First-principles data

Within r2SCAN+rVV10, AgPd₂Te₄ [Fd-3m] is found to have a colour CIELAB (L*) of 77, a colour CIELAB (a*) of -2, a colour CIELAB (b*) of -1 and a colour CIELAB (C*) of 2.
Within DFT-r2SCAN, Sr₂CaCu₉ [R-3m] is found to have a colour CIELAB (L*) of 81, a colour CIELAB (a*) of 4, a colour CIELAB (b*) of 5 and a colour CIELAB (C*) of 6.
LaAuZn₃ [Cmcm] was studied in DFT-r2SCAN, where its colour CIELAB (L*) equals 82, its colour CIELAB (a*) equals -2, its colour CIELAB (b*) equals 2 and its colour CIELAB (C*) equals 3.
Ca₂GaGe₂ [P4/mbm] was studied in DFT-r2SCAN, where its colour CIELAB (L*) equals 76, its colour CIELAB (a*) equals -1, its colour CIELAB (b*) equals 0.00 and its colour CIELAB (C*) equals 1.
V3MoB4 [Pmm2] was studied in DFT-r2SCAN, where its colour CIELAB (L*) equals 78, its colour CIELAB (a*) equals 3, its colour CIELAB (b*) equals 7 and its colour CIELAB (C*) equals 8.
Ba2PtAg2 [C2/m] was studied in DFT-r2SCAN, where its colour CIELAB (L*) equals 71, its colour CIELAB (a*) equals 2, its colour CIELAB (b*) equals 3 and its colour CIELAB (C*) equals 4.
Nb₆VSn [Cmmm] was studied in DFT-r2SCAN, where its colour CIELAB (L*) equals 81, its colour CIELAB (a*) equals 1, its colour CIELAB (b*) equals 4 and its colour CIELAB (C*) equals 4.
Within DFT-r2SCAN, Pd4Al3 [R-3] is found to have a colour CIELAB (L*) of 81, a colour CIELAB (a*) of 2, a colour CIELAB (b*) of 21 and a colour CIELAB (C*) of 21.
HfCo₅ [P6/mmm] was studied in DFT-r2SCAN, where its colour CIELAB (L*) equals 81, its colour CIELAB (a*) equals 1, its colour CIELAB (b*) equals -1 and its colour CIELAB (C*) equals 1.
Ca₄AgIn [P2₁/m] was studied in DFT-r2SCAN, where its colour CIELAB (L*) equals 84, its colour CIELAB (a*) equals -1, its colour CIELAB (b*) equals 6 and its colour CIELAB (C*) equals 6.
Ba₂MgZn₅ [P1] was studied in DFT-r2SCAN, where its colour CIELAB (L*) equals 81, its colour CIELAB (a*) equals 2, its colour CIELAB (b*) equals 2 and its colour CIELAB (C*) equals 3.
DyCo₂Ge₂ [I4/mmm] was studied in DFT-r2SCAN, where its colour CIELAB (L*) equals 71, its colour CIELAB (a*) equals 2, its colour CIELAB (b*) equals 0.00 and its colour CIELAB (C*) equals 2.
Within DFT-r2SCAN, SmCoGa₄ [Cmcm] is found to have a colour CIELAB (L*) of 81, a colour CIELAB (a*) of -2, a colour CIELAB (b*) of 0.00 and a colour CIELAB (C*) of 2.
Within DFT-r2SCAN, MgTaFe₄ [F-43m] is found to have a colour CIELAB (L*) of 80, a colour CIELAB (a*) of -2, a colour CIELAB (b*) of 5 and a colour CIELAB (C*) of 6.
LuNiPb [P-62m] was studied in DFT-r2SCAN, where its colour CIELAB (L*) equals 75, its colour CIELAB (a*) equals 7, its colour CIELAB (b*) equals -1 and its colour CIELAB (C*) equals 7.
In2Zr3Te6 [C2/m] was studied in r2SCAN+rVV10, where its colour CIELAB (L*) equals 66, its colour CIELAB (a*) equals 3, its colour CIELAB (b*) equals 1 and its colour CIELAB (C*) equals 3.